r²SCAN run on Y6IrO12 (R-3) finished: S_vib(50 K) = 21 J/(mol K), S_vib(100 K) = 87 J/(mol K), S_vib(200 K) = 243 J/(mol K), S_vib(298 K) = 378 J/(mol K), S_vib(600 K) = 669 J/(mol K), S_vib(1000 K) = 901 J/(mol K)
r2SCAN+U run on angelellite (Fe4O3(AsO4)2) finished: S_vib(50 K) = 14 J/(mol K), S_vib(100 K) = 63 J/(mol K), S_vib(200 K) = 189 J/(mol K), S_vib(298 K) = 299 J/(mol K), S_vib(600 K) = 547 J/(mol K), S_vib(1000 K) = 751 J/(mol K)
r²SCAN run on Rb2BiMoO4(PO4) (#73) finished: S_vib(50 K) = 53 J/(mol K), S_vib(100 K) = 134 J/(mol K), S_vib(200 K) = 257 J/(mol K), S_vib(298 K) = 348 J/(mol K), S_vib(600 K) = 538 J/(mol K), S_vib(1000 K) = 694 J/(mol K)
r²SCAN run on Ag2HgGeSeS3 (Cm) finished: S_vib(50 K) = 76.8 J/(mol K), S_vib(100 K) = 149.6 J/(mol K), S_vib(200 K) = 256.0 J/(mol K), S_vib(298 K) = 328.0 J/(mol K), S_vib(600 K) = 462.4 J/(mol K), S_vib(1000 K) = 563.2 J/(mol K)
r2SCAN+rVV10 run on scandium formate (Sc(HCO2)3) (#167) finished: S_vib(50 K) = 25 J/(mol K), S_vib(100 K) = 70 J/(mol K), S_vib(200 K) = 152 J/(mol K), S_vib(298 K) = 216 J/(mol K), S_vib(600 K) = 358 J/(mol K), S_vib(1000 K) = 488 J/(mol K)
r²SCAN run on Sr2CaBN3 (#123) finished: S_vib(50 K) = 14.7 J/(mol K), S_vib(100 K) = 51.8 J/(mol K), S_vib(200 K) = 119.7 J/(mol K), S_vib(298 K) = 170.8 J/(mol K), S_vib(600 K) = 275.1 J/(mol K), S_vib(1000 K) = 359.1 J/(mol K)
r2SCAN+rVV10 run on Cd4Te3Se (#160) finished: S_vib(50 K) = 85.6 J/(mol K), S_vib(100 K) = 177.6 J/(mol K), S_vib(200 K) = 300.0 J/(mol K), S_vib(298 K) = 376.8 J/(mol K), S_vib(600 K) = 514.4 J/(mol K), S_vib(1000 K) = 616.0 J/(mol K)
r2SCAN+U+rVV10 run on manganese indium chloride Mn3In2Cl8 (#12) finished: S_vib(50 K) = 92 J/(mol K), S_vib(100 K) = 218 J/(mol K), S_vib(200 K) = 404 J/(mol K), S_vib(298 K) = 525 J/(mol K), S_vib(600 K) = 748 J/(mol K), S_vib(1000 K) = 911 J/(mol K)
r2SCAN+U run on sodium manganese oxide Na4Mn2O5 (#70) finished: S_vib(50 K) = 7 J/(mol K), S_vib(100 K) = 41 J/(mol K), S_vib(200 K) = 134 J/(mol K), S_vib(298 K) = 214 J/(mol K), S_vib(600 K) = 385 J/(mol K), S_vib(1000 K) = 520 J/(mol K)
r²SCAN run on CaMoN3 (C2/m) finished: S_vib(50 K) = 4.5 J/(mol K), S_vib(100 K) = 21.0 J/(mol K), S_vib(200 K) = 59.0 J/(mol K), S_vib(298 K) = 91.5 J/(mol K), S_vib(600 K) = 164.0 J/(mol K), S_vib(1000 K) = 224.0 J/(mol K)
r²SCAN run on Zr3Pd4Bi4 intermetallic (#121) finished: S_vib(50 K) = 58 J/(mol K), S_vib(100 K) = 168 J/(mol K), S_vib(200 K) = 329 J/(mol K), S_vib(298 K) = 432 J/(mol K), S_vib(600 K) = 620 J/(mol K), S_vib(1000 K) = 760 J/(mol K)
r²SCAN run on Mo3Te4 (R-3) finished: S_vib(50 K) = 35.7 J/(mol K), S_vib(100 K) = 99.4 J/(mol K), S_vib(200 K) = 197.4 J/(mol K), S_vib(298 K) = 262.5 J/(mol K), S_vib(600 K) = 380.8 J/(mol K), S_vib(1000 K) = 469.7 J/(mol K)
r2SCAN+rVV10 run on tritin octafluoride (Sn3F8) (#14) finished: S_vib(50 K) = 38 J/(mol K), S_vib(100 K) = 109 J/(mol K), S_vib(200 K) = 230 J/(mol K), S_vib(298 K) = 320 J/(mol K), S_vib(600 K) = 497 J/(mol K), S_vib(1000 K) = 635 J/(mol K)
r²SCAN run on beta-thulium disilicate (Tm2Si2O7) finished: S_vib(50 K) = 13 J/(mol K), S_vib(100 K) = 50 J/(mol K), S_vib(200 K) = 125 J/(mol K), S_vib(298 K) = 191 J/(mol K), S_vib(600 K) = 343 J/(mol K), S_vib(1000 K) = 473 J/(mol K)
r²SCAN run on Ba2Sb2O7 (#74) finished: S_vib(50 K) = 22 J/(mol K), S_vib(100 K) = 69 J/(mol K), S_vib(200 K) = 165 J/(mol K), S_vib(298 K) = 244 J/(mol K), S_vib(600 K) = 412 J/(mol K), S_vib(1000 K) = 548 J/(mol K)
r²SCAN run on HoCoSi2 (Cmcm) finished: S_vib(50 K) = 9.6 J/(mol K), S_vib(100 K) = 33.2 J/(mol K), S_vib(200 K) = 78.0 J/(mol K), S_vib(298 K) = 111.6 J/(mol K), S_vib(600 K) = 176.8 J/(mol K), S_vib(1000 K) = 226.8 J/(mol K)
r2SCAN+rVV10 run on In5P3S3 (#25) finished: S_vib(50 K) = 59 J/(mol K), S_vib(100 K) = 140 J/(mol K), S_vib(200 K) = 271 J/(mol K), S_vib(298 K) = 365 J/(mol K), S_vib(600 K) = 548 J/(mol K), S_vib(1000 K) = 685 J/(mol K)
r²SCAN run on copper zinc palladium oxide CuZnPdO4 (#74) finished: S_vib(50 K) = 7.0 J/(mol K), S_vib(100 K) = 29.4 J/(mol K), S_vib(200 K) = 81.9 J/(mol K), S_vib(298 K) = 129.5 J/(mol K), S_vib(600 K) = 234.5 J/(mol K), S_vib(1000 K) = 319.2 J/(mol K)
r2SCAN+U run on Mn5CrO8 (C2/m) finished: S_vib(50 K) = 10 J/(mol K), S_vib(100 K) = 49 J/(mol K), S_vib(200 K) = 151 J/(mol K), S_vib(298 K) = 246 J/(mol K), S_vib(600 K) = 458 J/(mol K), S_vib(1000 K) = 627 J/(mol K)
r2SCAN+rVV10 run on silver manganese tin selenide Ag2MnSnSe4 (#31) finished: S_vib(50 K) = 76.0 J/(mol K), S_vib(100 K) = 157.6 J/(mol K), S_vib(200 K) = 273.6 J/(mol K), S_vib(298 K) = 348.8 J/(mol K), S_vib(600 K) = 485.6 J/(mol K), S_vib(1000 K) = 586.4 J/(mol K)
r²SCAN run on uranium iron boride UFe3B2 (#191) finished: S_vib(50 K) = 12.0 J/(mol K), S_vib(100 K) = 40.8 J/(mol K), S_vib(200 K) = 96.6 J/(mol K), S_vib(298 K) = 141.0 J/(mol K), S_vib(600 K) = 234.6 J/(mol K), S_vib(1000 K) = 307.8 J/(mol K)
r²SCAN run on ZnMn2S4 (Fd-3m) finished: S_vib(50 K) = 16.1 J/(mol K), S_vib(100 K) = 60.2 J/(mol K), S_vib(200 K) = 144.9 J/(mol K), S_vib(298 K) = 205.8 J/(mol K), S_vib(600 K) = 322.0 J/(mol K), S_vib(1000 K) = 410.2 J/(mol K)
r2SCAN+rVV10 run on diselenium dichloride (Se2Cl2) (#14) finished: S_vib(50 K) = 38.4 J/(mol K), S_vib(100 K) = 79.6 J/(mol K), S_vib(200 K) = 135.6 J/(mol K), S_vib(298 K) = 172.4 J/(mol K), S_vib(600 K) = 240.0 J/(mol K), S_vib(1000 K) = 290.4 J/(mol K)
r²SCAN run on skutterudite rhodium triantimonide (RhSb3) finished: S_vib(50 K) = 14.4 J/(mol K), S_vib(100 K) = 49.2 J/(mol K), S_vib(200 K) = 104.8 J/(mol K), S_vib(298 K) = 142.0 J/(mol K), S_vib(600 K) = 209.6 J/(mol K), S_vib(1000 K) = 260.4 J/(mol K)